We ran r2SCAN on Rh4Ge3As (Pm) and found that its free-carrier plasma frequency is 3.43 eV, its √⟨v_F²⟩ is 4.90 ×10⁵ m/s, its ρλ is 23.0 ×10⁻¹⁶ Ω m², its smallest intraband plasma frequency is 1.72 eV, its highest plasma frequency ω_p in any direction is 5.11 eV and its ρλ product along the best axis is 11.3 ×10⁻¹⁶ Ω m². We ran r2SCAN on Hf2Co2Ni5 (C2/m, No. 12) and found that its free-carrier plasma frequency is 2.54 eV, its √⟨v_F²⟩ is 2.20 ×10⁵ m/s, its ρλ is 17.9 ×10⁻¹⁶ Ω m², its smallest intraband plasma frequency is 2.28 eV, its highest plasma frequency ω_p in any direction is 2.93 eV and its ρλ product along the best axis is 13.8 ×10⁻¹⁶ Ω m². When Au2SnSb (P4/mmm, No. 123) is calculated with r2SCAN, the free-carrier plasma frequency is 9.39 eV, the √⟨v_F²⟩ is 13.4 ×10⁵ m/s, the ρλ is 7.76 ×10⁻¹⁶ Ω m², the smallest intraband plasma frequency is 9.12 eV, the highest plasma frequency ω_p in any direction is 9.52 eV and the ρλ product along the best axis is 7.50 ×10⁻¹⁶ Ω m². When Sn4SbTe5 (I4/m, No. 87) is calculated with r²SCAN+rVV10, the free-carrier plasma frequency is 3.89 eV, the √⟨v_F²⟩ is 6.32 ×10⁵ m/s, the ρλ is 22.9 ×10⁻¹⁶ Ω m², the smallest intraband plasma frequency is 3.85 eV, the highest plasma frequency ω_p in any direction is 3.91 eV and the ρλ product along the best axis is 21.1 ×10⁻¹⁶ Ω m². We ran r2SCAN on YRh3Zn2 (P6/mmm, No. 191) and found that its free-carrier plasma frequency is 4.53 eV, its √⟨v_F²⟩ is 4.86 ×10⁵ m/s, its ρλ is 12.5 ×10⁻¹⁶ Ω m², its smallest intraband plasma frequency is 3.73 eV, its highest plasma frequency ω_p in any direction is 5.81 eV and its ρλ product along the best axis is 8.54 ×10⁻¹⁶ Ω m². We ran r2SCAN on CaMg2Al2 (I4/mmm, No. 139) and found that its free-carrier plasma frequency is 5.13 eV, its √⟨v_F²⟩ is 7.42 ×10⁵ m/s, its ρλ is 14.7 ×10⁻¹⁶ Ω m², its smallest intraband plasma frequency is 3.79 eV, its highest plasma frequency ω_p in any direction is 5.68 eV and its ρλ product along the best axis is 12.1 ×10⁻¹⁶ Ω m². We ran r2SCAN on ScCoBC (P4/nmm, No. 129) and found that its free-carrier plasma frequency is 2.78 eV, its √⟨v_F²⟩ is 2.76 ×10⁵ m/s, its ρλ is 19.0 ×10⁻¹⁶ Ω m², its smallest intraband plasma frequency is 1.17 eV, its highest plasma frequency ω_p in any direction is 3.31 eV and its ρλ product along the best axis is 13.7 ×10⁻¹⁶ Ω m². When ScZr4As5 (Immm, No. 71) is calculated with r2SCAN, the free-carrier plasma frequency is 4.80 eV, the √⟨v_F²⟩ is 6.31 ×10⁵ m/s, the ρλ is 14.3 ×10⁻¹⁶ Ω m², the smallest intraband plasma frequency is 4.10 eV, the highest plasma frequency ω_p in any direction is 5.55 eV and the ρλ product along the best axis is 11.2 ×10⁻¹⁶ Ω m². We ran r2SCAN on La4IrSb (P2_1/m, No. 11) and found that its free-carrier plasma frequency is 1.60 eV, its √⟨v_F²⟩ is 1.99 ×10⁵ m/s, its ρλ is 41.0 ×10⁻¹⁶ Ω m², its smallest intraband plasma frequency is 1.33 eV, its highest plasma frequency ω_p in any direction is 1.73 eV and its ρλ product along the best axis is 35.6 ×10⁻¹⁶ Ω m². When MgCu2As2 (I4/mmm, No. 139) is calculated with r2SCAN, the free-carrier plasma frequency is 5.48 eV, the √⟨v_F²⟩ is 7.39 ×10⁵ m/s, the ρλ is 12.7 ×10⁻¹⁶ Ω m², the smallest intraband plasma frequency is 4.66 eV, the highest plasma frequency ω_p in any direction is 6.83 eV and the ρλ product along the best axis is 8.47 ×10⁻¹⁶ Ω m². We ran r2SCAN on Ni5GaAl2 (Cmmm, No. 65) and found that its free-carrier plasma frequency is 3.99 eV, its √⟨v_F²⟩ is 3.80 ×10⁵ m/s, its ρλ is 13.0 ×10⁻¹⁶ Ω m², its smallest intraband plasma frequency is 3.63 eV, its highest plasma frequency ω_p in any direction is 4.41 eV and its ρλ product along the best axis is 10.9 ×10⁻¹⁶ Ω m². We ran r2SCAN on WCo3Ni4 (I4/mmm) and found that its free-carrier plasma frequency is 3.65 eV, its √⟨v_F²⟩ is 2.83 ×10⁵ m/s, its ρλ is 12.4 ×10⁻¹⁶ Ω m², its smallest intraband plasma frequency is 2.39 eV, its highest plasma frequency ω_p in any direction is 4.13 eV and its ρλ product along the best axis is 9.75 ×10⁻¹⁶ Ω m². We ran r2SCAN on Sc2Mg3Ag4 (P-3m1, No. 164) and found that its free-carrier plasma frequency is 4.34 eV, its √⟨v_F²⟩ is 4.90 ×10⁵ m/s, its ρλ is 13.9 ×10⁻¹⁶ Ω m², its smallest intraband plasma frequency is 4.19 eV, its highest plasma frequency ω_p in any direction is 4.42 eV and its ρλ product along the best axis is 13.7 ×10⁻¹⁶ Ω m². When Sr2Sn3 (P4/mbm, No. 127) is calculated with r2SCAN, the free-carrier plasma frequency is 3.77 eV, the √⟨v_F²⟩ is 6.23 ×10⁵ m/s, the ρλ is 23.1 ×10⁻¹⁶ Ω m², the smallest intraband plasma frequency is 3.04 eV, the highest plasma frequency ω_p in any direction is 4.08 eV and the ρλ product along the best axis is 21.1 ×10⁻¹⁶ Ω m². We ran r2SCAN on SrW2Si2C (P4/mmm, No. 123) and found that its free-carrier plasma frequency is 3.62 eV, its √⟨v_F²⟩ is 4.21 ×10⁵ m/s, its ρλ is 17.8 ×10⁻¹⁶ Ω m², its smallest intraband plasma frequency is 2.32 eV, its highest plasma frequency ω_p in any direction is 4.11 eV and its ρλ product along the best axis is 14.0 ×10⁻¹⁶ Ω m². When V2RuIr5 (Pbam) is calculated with r2SCAN, the free-carrier plasma frequency is 4.94 eV, the √⟨v_F²⟩ is 4.71 ×10⁵ m/s, the ρλ is 10.4 ×10⁻¹⁶ Ω m², the smallest intraband plasma frequency is 4.82 eV, the highest plasma frequency ω_p in any direction is 5.05 eV and the ρλ product along the best axis is 10.1 ×10⁻¹⁶ Ω m². When Pu3BiH3 (Pm-3n, No. 223) is calculated with r2SCAN, the free-carrier plasma frequency is 1.34 eV, the √⟨v_F²⟩ is 1.12 ×10⁵ m/s, the ρλ is 40.4 ×10⁻¹⁶ Ω m² and the spin polarization of the current is 76 %. When ScAl2Ge2 (P-3m1, No. 164) is calculated with r2SCAN, the free-carrier plasma frequency is 4.50 eV, the √⟨v_F²⟩ is 6.59 ×10⁵ m/s, the ρλ is 17.0 ×10⁻¹⁶ Ω m², the smallest intraband plasma frequency is 1.49 eV, the highest plasma frequency ω_p in any direction is 5.42 eV and the ρλ product along the best axis is 11.9 ×10⁻¹⁶ Ω m². When RhSbSe (Pmn2_1, No. 31) is calculated with r2SCAN, the free-carrier plasma frequency is 0.89 eV, the √⟨v_F²⟩ is 3.16 ×10⁵ m/s, the ρλ is 201 ×10⁻¹⁶ Ω m², the smallest intraband plasma frequency is 0.75 eV, the highest plasma frequency ω_p in any direction is 0.99 eV and the ρλ product along the best axis is 162 ×10⁻¹⁶ Ω m². We ran r2SCAN on ScPd2Au (P4/mmm, No. 123) and found that its free-carrier plasma frequency is 2.84 eV, its √⟨v_F²⟩ is 5.08 ×10⁵ m/s, its ρλ is 38.4 ×10⁻¹⁶ Ω m², its smallest intraband plasma frequency is 2.80 eV, its highest plasma frequency ω_p in any direction is 2.92 eV and its ρλ product along the best axis is 34.3 ×10⁻¹⁶ Ω m². When Fe2Ni7 (P-62m) is calculated with r2SCAN, the free-carrier plasma frequency is 5.73 eV, the √⟨v_F²⟩ is 4.17 ×10⁵ m/s, the ρλ is 8.44 ×10⁻¹⁶ Ω m², the smallest intraband plasma frequency is 5.05 eV, the highest plasma frequency ω_p in any direction is 6.90 eV and the ρλ product along the best axis is 4.66 ×10⁻¹⁶ Ω m². When La2Pd4BiAs3 (P-4m2, No. 115) is calculated with r2SCAN, the free-carrier plasma frequency is 3.32 eV, the √⟨v_F²⟩ is 3.85 ×10⁵ m/s, the ρλ is 18.9 ×10⁻¹⁶ Ω m², the smallest intraband plasma frequency is 2.43 eV, the highest plasma frequency ω_p in any direction is 3.69 eV and the ρλ product along the best axis is 15.3 ×10⁻¹⁶ Ω m². We ran r2SCAN on Sc3Au4Al2 (C2/m, No. 12) and found that its free-carrier plasma frequency is 4.12 eV, its √⟨v_F²⟩ is 5.18 ×10⁵ m/s, its ρλ is 15.9 ×10⁻¹⁶ Ω m², its smallest intraband plasma frequency is 3.13 eV, its highest plasma frequency ω_p in any direction is 4.79 eV and its ρλ product along the best axis is 11.8 ×10⁻¹⁶ Ω m². We ran r2SCAN on UNi4Al (F-43m) and found that its free-carrier plasma frequency is 2.86 eV, its √⟨v_F²⟩ is 2.88 ×10⁵ m/s, its ρλ is 18.1 ×10⁻¹⁶ Ω m² and its spin polarization of the current is -29 %. We ran r2SCAN on ThRhSi3 (I4mm, No. 107) and found that its free-carrier plasma frequency is 4.00 eV, its √⟨v_F²⟩ is 5.90 ×10⁵ m/s, its ρλ is 19.5 ×10⁻¹⁶ Ω m², its smallest intraband plasma frequency is 2.77 eV, its highest plasma frequency ω_p in any direction is 4.49 eV and its ρλ product along the best axis is 16.3 ×10⁻¹⁶ Ω m². We ran r2SCAN on Sc6Ge2PTe3 (C2/m, No. 12) and found that its free-carrier plasma frequency is 2.86 eV, its √⟨v_F²⟩ is 5.47 ×10⁵ m/s, its ρλ is 33.6 ×10⁻¹⁶ Ω m², its smallest intraband plasma frequency is 2.45 eV, its highest plasma frequency ω_p in any direction is 3.07 eV and its ρλ product along the best axis is 29.9 ×10⁻¹⁶ Ω m². When beta-LaNi5H7 is calculated with r2SCAN, the free-carrier plasma frequency is 2.07 eV, the √⟨v_F²⟩ is 2.10 ×10⁵ m/s, the ρλ is 25.3 ×10⁻¹⁶ Ω m², the smallest intraband plasma frequency is 1.71 eV, the highest plasma frequency ω_p in any direction is 2.22 eV and the ρλ product along the best axis is 22.3 ×10⁻¹⁶ Ω m². When Zr3AuZn8 (R3m, No. 160) is calculated with r2SCAN, the free-carrier plasma frequency is 1.95 eV, the √⟨v_F²⟩ is 2.13 ×10⁵ m/s, the ρλ is 30.0 ×10⁻¹⁶ Ω m², the smallest intraband plasma frequency is 1.63 eV, the highest plasma frequency ω_p in any direction is 2.09 eV and the ρλ product along the best axis is 26.3 ×10⁻¹⁶ Ω m². We ran r2SCAN on YPt3Zn2 (P6/mmm, No. 191) and found that its free-carrier plasma frequency is 4.90 eV, its √⟨v_F²⟩ is 5.97 ×10⁵ m/s, its ρλ is 13.9 ×10⁻¹⁶ Ω m², its smallest intraband plasma frequency is 3.74 eV, its highest plasma frequency ω_p in any direction is 6.64 eV and its ρλ product along the best axis is 8.93 ×10⁻¹⁶ Ω m². When BaSrCuGa (R3m) is calculated with r²SCAN+rVV10, the free-carrier plasma frequency is 2.53 eV, the √⟨v_F²⟩ is 3.28 ×10⁵ m/s, the ρλ is 32.6 ×10⁻¹⁶ Ω m², the smallest intraband plasma frequency is 1.88 eV, the highest plasma frequency ω_p in any direction is 2.80 eV and the ρλ product along the best axis is 27.8 ×10⁻¹⁶ Ω m². When CaAuSi (Pnma, No. 62) is calculated with r2SCAN, the free-carrier plasma frequency is 4.13 eV, the √⟨v_F²⟩ is 5.79 ×10⁵ m/s, the ρλ is 17.8 ×10⁻¹⁶ Ω m², the smallest intraband plasma frequency is 3.26 eV, the highest plasma frequency ω_p in any direction is 5.06 eV and the ρλ product along the best axis is 11.4 ×10⁻¹⁶ Ω m². When BaIrSi (Cmce, No. 64) is calculated with r2SCAN, the free-carrier plasma frequency is 2.69 eV, the √⟨v_F²⟩ is 4.54 ×10⁵ m/s, the ρλ is 33.9 ×10⁻¹⁶ Ω m², the smallest intraband plasma frequency is 0.99 eV, the highest plasma frequency ω_p in any direction is 3.44 eV and the ρλ product along the best axis is 21.5 ×10⁻¹⁶ Ω m².